DFT results

## Bi2In2Te5 [P-3m1], (10-10) surface, ending in Te (out of BiTe2) over BiTe (out of BiTe2) and In2Te
r²SCAN+rVV10 results
outer atoms move out from slab middle (Te): -0.48 Å

## ordered Sr0.2Ca0.8O [C2/m]
r²SCAN0 results
computed least direct gap: 6.57 eV
density: 3.80 g/cm³
energy above competing phases: 21 meV/atom

## La6MgTe8 [Fm-3m]
r²SCAN+rVV10 results
field gradient Vzz (Mg): 0.00 ×10²¹ V/m²
field gradient Vzz (La): -1.28 ×10²¹ V/m²
field gradient's asymmetry (La): 0.66
quadrupole coupling size (La): 6.39 MHz
highest NQR line (La): 1.31 MHz

## rhombohedral lanthanum aluminum oxide, Ca_La-Mg_Al
HSE06 hybrid DFT results
remark: a level of Ca_La–Mg_Al may be missing
binding energy (positive if they attract) (Ca_La(0) + Mg_Al(0) → Ca_La–Mg_Al(0)): 0.66 eV

## KPbMgCl6 [P-31c]
r²SCAN+rVV10 results
electron density of states mass: 11 m_e
effective density of conduction states at 300 K: 8.6e+20 per cm³
distance to the next conduction band of its spin: 0.00 eV
hole mass: 22 m_e
hole density of states mass: 14 m_e
effective density of valence states at 300 K: 1.3e+21 per cm³

## MgVIr2 [P4/mmm]
r2SCAN meta-GGA results
remark: metallic, and in good metals electrons carry most of the heat
bulk over shear modulus: 1.93
longitudinal sound speed: 4.93 km/s
transverse sound speed: 2.73 km/s
mean sound speed: 3.04 km/s
Debye temperature: 372 K
minimum lattice thermal conductivity: 0.98 W/(m K)

## In2SnTe3 [I4/mmm]
r²SCAN+rVV10 results
net moment: 0.0 μB/atom

## TiMoC2 [R-3m]
r2SCAN meta-GGA results
wavelength (dip in reflectance): 530 nm
reflectance (dip in reflectance): 41 %

## ScIn2F6 [P-1]
r2SCAN meta-GGA results
elastic constant (C11): 66.2 GPa
elastic constant (C12): 37.8 GPa
elastic constant (C13): 21.3 GPa
elastic constant (C22): 68.5 GPa
elastic constant (C23): 33.5 GPa
elastic constant (C33): 47.5 GPa

## BaPbSn2O6 [R3]
r²SCAN+rVV10 results
volume: 14 Å³/atom

## TaTi4C5 [I4/m]
DFT (PBEsol) results
lowest optical phonon at the zone centre (negative if imaginary): 213.2 cm⁻¹
resistivity from phonons at 300 K (in the basal plane): 13.68 μΩ cm
resistivity from phonons at 300 K (along c): 14.13 μΩ cm
electron-phonon coupling constant λ: 0.337
electrons' mean free path at 300 K: 10.61 nm

## NbMoSi [P-62m]
DFT (PBEsol) results
remark: without LO-TO splitting
top optical phonon: 466 cm-1

## Ti2Ir3In2 [R-3m]
r2SCAN meta-GGA results
absorption of a small sphere in water (400 to 700 nm): 8.2 μm²/μm³
absorption of a small sphere in water (700 to 1350 nm): 4.6 μm²/μm³

## RbNa2ZrF8 [P2/m]
HSE06 hybrid DFT results
sizes of the largest moments within atomic spheres (F): 0.48 μB

## RbAgCuCl5 [C2/c]
r²SCAN+U+rVV10 results
electrons per atom (filled shells, Cl 3p): 5.5
band centre from the valence band top (filled shells, Cl 3p): -1.99 eV

## Ta5Tc3 [P4/mmm]
r2SCAN meta-GGA results
states at Fermi level with spin-orbit coupling: 0.29 per eV per atom